Computed values

rhombohedral Bi2Se3 (space group R-3m), Mg on Bi's site; r2SCAN+rVV10 with HSE06 band edges; ε(-/0) − Ev 0.00 eV; Ec − ε(-/0) 0.82 eV
Sr3Al3Ge2SbO14 (space group P321), substitutional F impurity at the O site (F_O), 2d site at (1/3, 2/3, 0.82); DD-RSH-CAM; ε(-/+) − Ev 5.69 eV; Ec − ε(-/+) 1.91 eV
yttrium gallium garnet (Y3Ga5O12), H at an interstitial site (H_i); DD-RSH-CAM; ε(-/+) − Ev 5.58 eV; Ec − ε(-/+) 1.21 eV
c-Si, Co substitutional (Co_Si); r2SCAN with HSE06 band edges; ε(0/+) − Ev 0.27 eV; Ec − ε(0/+) 0.87 eV; ε(-/0) − Ev 0.82 eV; Ec − ε(-/0) 0.33 eV [experimental value: Si (Fd-3m): defect level above the valence band 0.4 eV (for Co, donor, substitutional, mean of 4 results), defect level above the valence band 0.41 eV (single crystal, for Co, donor, substitutional, one of two donor levels), defect level above the valence band 0.39 eV (for Co, acceptor), defect level below the conduction band 0.534 eV (single crystal, for Co, acceptor, emission activation energy, T^2 prefactor, field 1e4 V/cm, thermal emission transients)]
SnTe3O8 (space group Ia-3), substitutional Sb impurity at the Sn site (Sb_Sn); r2SCAN with HSE06 band edges; ε(-/+) − Ev 3.39 eV; Ec − ε(-/+) 1.27 eV
monoclinic HfO2 (space group P21/c), N-N pair (N_O–N_O); r²SCAN (remark: N_O–N_O(+6) may not be converged); ε(4+/6+) − Ev -0.53 eV
La4Zr3O12 (space group P1), La-site vacancy (V_La), Wyck. 1a, frac. coords. 0.1 0.27 0.57; r2SCAN with HSE06 band edges (remark: further charges may be stable); ε(2+/3+) − Ev 0.67 eV; Ec − ε(2+/3+) 4.81 eV; ε(0/2+) − Ev 1.25 eV; Ec − ε(0/2+) 4.23 eV; ε(-/0) − Ev 1.73 eV; Ec − ε(-/0) 3.75 eV
InGaZnO4 (space group P2/m), Ga on Zn's site next to Li on Zn's site, an ordered alloy; HSE; ε(0/+) − Ev 0.24 eV; Ec − ε(0/+) 2.75 eV
zincblende InP (space group F-43m), P on the In site (P_In); DD-RSH-CAM; ε(+/2+) − Ev 0.97 eV; Ec − ε(+/2+) 0.48 eV; ε(0/+) − Ev 1.20 eV; Ec − ε(0/+) 0.26 eV
HfSnS3 (space group Pnma), Ho on Sn's site; r2SCAN+rVV10 with HSE06 band edges (remark: 4f levels left out); ε(0/+) − Ev 1.65 eV; Ec − ε(0/+) 0.02 eV
WO2Cl2 (space group Pmc21), H at an interstitial site (H_i); r2SCAN+rVV10 with HSE06 band edges (remark: further charges may be stable); ε(0/+) − Ev 2.21 eV; Ec − ε(0/+) 0.99 eV
IrF3 (space group R-3c), F-site vacancy (V_F); HSE; ε(-/0) − Ev 1.33 eV; Ec − ε(-/0) 1.90 eV
NaPbB5O9 (space group P21/c), H at an interstitial site (H_i); r2SCAN with HSE06 band edges; ε(-/+) − Ev 3.77 eV; Ec − ε(-/+) 2.18 eV
CaSi2O5 (space group P-1), O-site vacancy (V_O), on the 2i (0.07, 0.2, 0.39) site; HSE; ε(0/2+) − Ev 3.61 eV; Ec − ε(0/2+) 3.33 eV; ε(-/0) − Ev 6.44 eV; Ec − ε(-/0) 0.49 eV; ε(2-/-) − Ev 6.58 eV; Ec − ε(2-/-) 0.35 eV
AgInW2O8 (space group P2/c), substitutional Sr impurity at the Ag site (Sr_Ag); r2SCAN with HSE06 band edges (remark: further charges may be stable); ε(0/+) − Ev 2.80 eV; Ec − ε(0/+) 0.72 eV
CaMg3SiN4 (space group I41/a), P on Si's site; r2SCAN with HSE06 band edges; ε(0/+) − Ev 3.50 eV; Ec − ε(0/+) 0.21 eV